[TM] zinc-blende indium bismuthide: cell volume (8 atoms) = 302.3 Å³, volume per atom = 37.79 Å³
[DFT-PBEsol] ordered Hf0.75Zr0.25N (space group Pm-3m, cubic): unit-cell volume (8 atoms) = 91.50 Å³, volume per atom = 11.44 Å³
[DFT-r2SCAN] YbMgAu (space group Pnma): unit cell volume (Z = 4) = 272.6 Å³, volume per atom = 22.72 Å³
[DFT-r2SCAN] alpha-MoSi2 (space group I4/mmm): volume of the conventional unit cell = 80.16 Å³, number of formula units Z = 2, volume per atom = 13.36 Å³
[rev-vdW-DF2] BiMgSiF9 (space group R3c): cell volume V (hexagonal axes, 72 atoms) = 946.8 Å³, volume per atom = 13.15 Å³
[revPBE] rock-salt lutetium monosulfide (space group Fm-3m, cubic): unit cell volume (Z = 4) = 156.9 Å³
[DFT-r2SCAN] Li3Y3HfS8 (space group R-3m, rhombohedral): cell volume (hexagonal axes) = 959.4 Å³, number of formula units Z = 3, volume per atom = 21.32 Å³
[MACE-MPA-0+D3(BJ) (machine-learned potential)] CdZnTe2 (space group P3m1): volume of the unit cell = 127.2 Å³, number of atoms in the cell = 4
[PET-OMAD-S (machine-learned potential)] wurtzite CdTe (space group P63mc): unit cell volume = 137.1 Å³, number of atoms in the cell = 4
[DFT-PBEsol] Sn2SSe (space group Cm, monoclinic): unit cell volume = 199.4 Å³, number of formula units Z = 2
[PET-MAD-S 1.6+D3(BJ) (machine-learned potential)] Mo4S3Se3Te2 (space group Pm, monoclinic): unit-cell volume = 248.3 Å³, number of formula units Z = 1
[DFT-HSE06] Pt3Pd2 (space group P-3m1, trigonal): unit cell volume = 75.05 Å³, number of formula units Z = 1
[mBEEF] MgLa2CoCd (space group P4/mmm, tetragonal): unit cell volume (5 atoms) = 134.1 Å³, volume per atom = 26.82 Å³
[DFT-r2SCAN] Ag3Pd3Cd2 (space group Fmmm): unit cell volume = 538.3 Å³, number of atoms in the cell = 32
[HSE06+D3(BJ)] Sb2O2Se (space group P21/m, monoclinic): cell volume V (10 atoms) = 209.6 Å³, volume per atom = 20.96 Å³
[DFT-r2SCAN] wurtzite GaSb (space group P63mc): cell volume (Z = 2) = 115.3 Å³, volume per atom = 28.82 Å³
[DFT (LDA)] magnesium sulfide (space group P42/mnm, tetragonal): unit cell volume (8 atoms) = 185.9 Å³, volume per atom = 23.24 Å³
[DFT-HSE06] SrCaHf2O6 (space group Imm2): unit cell volume = 265.7 Å³, number of formula units Z = 2
[r2SCAN+U+rVV10] bismuth nickelate (space group R3c, rhombohedral): unit cell volume (hexagonal axes) = 341.7 Å³, number of formula units Z = 6
[PET-MAD-S 1.6 (machine-learned potential)] ordered Zr0.25Ti0.75Zn (space group P4mm, tetragonal): cell volume V = 130.8 Å³, number of atoms in the cell = 8
[PET-OMat-S (machine-learned potential)] SrAg2GeS4 (space group I222, orthorhombic): unit cell volume (16 atoms) = 371.5 Å³
[DFT-HSE06] Ti3Te (space group Pm-3n, cubic): volume of the unit cell = 137.5 Å³, number of formula units Z = 2
[PET-OMat-S (machine-learned potential)] Ti2TaNi2PdGe3 (space group Amm2, orthorhombic): unit cell volume (18 atoms) = 265.5 Å³
[HSEsol+SOC] La2InCuSi2 (space group P-6m2, hexagonal): volume of the unit cell (Z = 1) = 137.6 Å³
[DFT-PBE] potassium bromate (space group R3m, rhombohedral): cell volume (hexagonal axes, 15 atoms) = 281.2 Å³
[DFT-r2SCAN] ordered ScAl0.5Ga0.5 (space group Amm2, orthorhombic): volume of the unit cell (8 atoms) = 158.8 Å³, volume per atom = 19.85 Å³
[DFT-HSE06] TiVC (space group R-3m, rhombohedral): unit cell volume (hexagonal axes) = 212.0 Å³, number of formula units Z = 6
[DFT-HSE06] Bi2VSbO8 (space group I-4, tetragonal): cell volume V = 316.1 Å³, number of atoms in the cell = 24, volume per atom = 13.17 Å³
[DFT-PBE] In3P2As (space group P3m1, trigonal): conventional cell volume (Z = 1) = 164.9 Å³, volume per atom = 27.49 Å³
[PET-MAD-S 1.6 (machine-learned potential)] Al2TaNbO8 (space group Cm, monoclinic): unit cell volume = 282.1 Å³, number of atoms in the cell = 24
[DFT-PBEsol] Ru2IrNiSi8 (space group P2/m, monoclinic): volume of the conventional unit cell = 173.8 Å³, number of formula units Z = 1
[r2SCAN+rVV10] CsBiO2 (space group C2/c): volume of the unit cell = 374.9 Å³, number of formula units Z = 4, volume per atom = 23.43 Å³